1. film of hexagonal Re(0001) on cubic SrZrO3(110): r2SCAN+rVV10 closest atomic contact across the interface 2.10 Å, interfacial dipole 1.89 eV
2. I41/amd Mo2N(001) on Fm-3m CaO(100): r2SCAN+rVV10 closest atomic contact across the interface 2.31 Å, interfacial dipole 2.36 eV
3. film of tetragonal Y2BiO2(103) on rhombohedral LaCuO2(01-12): r2SCAN+rVV10 closest atomic contact across the interface 2.19 Å, interfacial dipole 0.43 eV
4. film of fcc Au(111) on tetragonal AgGaSe2(103): r2SCAN+rVV10 closest atomic contact across the interface 2.45 Å, interfacial dipole -0.44 eV
5. film of L21 Co2FeAl(110) on orthorhombic PbBi2S4(001): r2SCAN+rVV10 closest atomic contact across the interface 2.27 Å
6. P63/mmc Co(0001) on Fm-3m CaF2(111): r2SCAN+rVV10 closest atomic contact across the interface 2.34 Å, interfacial dipole 1.17 eV
7. F-43m AlP(100) on Pnma TaVO5(100): r2SCAN+rVV10 closest atomic contact across the interface 1.77 Å
8. Im-3m V(110) on P-4m2 AlInAs2(100) [zincblende (110)]: r2SCAN+rVV10 closest atomic contact across the interface 2.49 Å, interfacial dipole 0.72 eV
9. film of hexagonal Cd(10-10) on tetragonal CdSnP2(100): r2SCAN+rVV10 closest atomic contact across the interface 2.53 Å, interfacial dipole -0.56 eV
10. film of cubic AcH2(111) on wurtz-stannite Cu2MgSiS4(010): r2SCAN+rVV10 closest atomic contact across the interface 1.62 Å, interfacial dipole -1.26 eV
11. film of bcc W(100) on cubic MgSe2(100): r2SCAN+rVV10 closest atomic contact across the interface 2.47 Å, interfacial dipole 0.385 eV
12. film of cubic Mo3Ga(100) on orthorhombic Sb2S3(100): r2SCAN+rVV10 closest atomic contact across the interface 2.34 Å, interfacial dipole -0.98 eV